Ti2IrPd [Fm-3m] / r2SCAN / DOS at the Fermi level (SOC included) 0.84 per eV per atom